{"compound": "cubic NbRhBi", "space_group": "F4̄3m", "method": "HISS", "unit cell volume (Z = 4) [Å³]": 245.2, "volume per atom [Å³]": 20.43}
{"compound": "monoclinic TeSeO₆", "space_group": "P2₁/c", "method": "DFT-PBE", "volume of the conventional unit cell (16 atoms) [Å³]": 181.7}
{"compound": "tetragonal Li₁₆Ba₃Te₁₁", "space_group": "P4/mmm", "method": "r2SCAN+rVV10", "conventional cell volume [Å³]": 766.8, "number of atoms in the cell": 30}
{"compound": "GaZrCN", "space_group": "R3m", "method": "DFT-HSE06", "volume of the conventional unit cell (hexagonal axes, Z = 3) [Å³]": 154.7}
{"compound": "rhombohedral ordered Mg₀.₆Hg₀.₄S₀.₂Te₀.₈", "space_group": "R3m", "method": "HISS", "unit cell volume (hexagonal axes, 30 atoms) [Å³]": 952.3, "volume per atom [Å³]": 31.74}
{"compound": "orthorhombic SrSn₅", "space_group": "Immm", "method": "DFT-r2SCAN", "volume of the conventional unit cell (Z = 2) [Å³]": 354.8}
{"compound": "SrLa3Fe", "space_group": "Pm-3m", "method": "DFT-r2SCAN", "unit cell volume [Å³]": 183.6, "number of formula units Z": 1}
{"compound": "In3GaTe2SeS", "space_group": "Cm", "method": "r2SCAN+D3(BJ)", "cell volume [Å³]": 491.1, "number of formula units Z": 2}
{"compound": "SnGe", "space_group": "P3m1", "method": "DFT-PBEsol", "volume of the conventional unit cell [Å³]": 229.0, "number of formula units Z": 4, "volume per atom [Å³]": 28.62}
{"compound": "La2Cu3O2", "space_group": "P-3m1", "method": "DFT-r2SCAN", "unit-cell volume (Z = 1) [Å³]": 122.8}
{"compound": "monoclinic MgWS₄", "space_group": "P2/c", "method": "DFT-r2SCAN", "unit cell volume [Å³]": 245.3, "number of atoms in the cell": 12}
{"compound": "hexagonal NaBeSb", "space_group": "P6₃/mmc", "method": "r2SCANh", "unit cell volume (Z = 2) [Å³]": 138.5}
{"compound": "PrRu3B2", "space_group": "P6/mmm", "method": "DFT-r2SCAN", "unit cell volume (Z = 1) [Å³]": 81.06, "volume per atom [Å³]": 13.51}
{"compound": "tetragonal MgNdPtGe₂", "space_group": "I4̄m2", "method": "DFT-r2SCAN", "conventional cell volume [Å³]": 194.8, "number of formula units Z": 2}
{"compound": "monoclinic Ba₆Dy₃GaO₁₂", "space_group": "P2/c", "method": "DFT-HSE06", "volume of the conventional unit cell [Å³]": 743.6, "number of formula units Z": 2}
{"compound": "Na2ScIO6", "space_group": "R-3", "method": "DFT-r2SCAN", "unit cell volume (hexagonal axes) [Å³]": 349.5, "number of formula units Z": 3}